First-principles data

crystal & space group & case & functional & remark & result \\
\hline
GaInAg2Se4 & I-4 & - & r²SCAN+rVV10 & - & magnetization M 0.00 μ_B/atom \\
Zn2P2S6 & C2/m & - & r²SCAN+rVV10 & - & electron effective mass parallel to the layers 0.27 m_0; m*_DOS (electrons) 0.37 m_0; CB effective density of states at 300 K 5.8e+18 cm⁻³; energy difference between the first and second conduction bands 1.14 eV; hole mass 0.75 m_0; hole effective mass parallel to the layers 0.53 m_0 \\
Mn5Ti3B2 & P4/mbm & - & r2SCAN meta-GGA & - & N_3d(EF) of Ti in states/(eV·Ti atom) 0.42; N_3d(EF) of Mn in states/(eV·Mn atom) 0.50; N_2p(EF) of B in states/(eV·B atom) 0.084 \\
Au2CmBr5 & P-1 & - & r²SCAN+rVV10 & - & computed VBM–CBM gap 1.64 eV \\
InBiSe3 & Cmc21 & CB electrons & HSE06 with spin–orbit coupling & - & S at carrier concentration 1e+18 cm⁻³ and T = 600 K -452 μV/K; S at carrier concentration 1e+19 cm⁻³ and T = 600 K -265 μV/K; S at carrier concentration 1e+20 cm⁻³ and T = 600 K -139 μV/K; S at carrier concentration 1e+21 cm⁻³ and T = 600 K -72 μV/K \\
Y4SiPTe2 & P2/m & - & HSE06 hybrid DFT & - & bulk modulus K 71 GPa \\
Ag3TeSe3Cl & R3m & - & HSE06 hybrid DFT & - & computed VBM–CBM gap 1.85 eV \\
ZnIr3Sc4 & I4/mmm & - & r2SCAN meta-GGA & - & shear modulus μ 64.1 GPa; tensile modulus 169 GPa; Poisson's ratio ν 0.31; calculated density 10.1 g/cm³; K 151 GPa; elastic anisotropy index Aᵁ 0.23 \\
Mg2CaF6(20-1) surface & C2/m & top layer F, then Mg & r2SCAN meta-GGA & - & surface energy γ 0.60 J/m2 \\
W2RhIr5 & Amm2 & - & r2SCAN meta-GGA & - & average net Bader charge per W atom 1.31 e; average net Bader charge per Rh atom -0.22 e; average net Bader charge per Ir atom -0.48 e \\
CoGe & P6/mmm & - & r2SCAN meta-GGA & - & Fermi-level density of states 0.33 per eV per atom \\
m-ZrO2 & - & defect pair of nitrogen on the oxygen site and yttrium on the zirconium site & HSE06 hybrid DFT & N_O–Y_Zr(+6) has rearranged away from the named sites; the host may rearrange around N_O–Y_Zr(+6); N_O–Y_Zr(+6) may not be converged; the host may rearrange around Y_Zr(+1) & complex binding energy (positive means attraction) for Fermi level at the host's own trapped hole's level 1.05 eV \\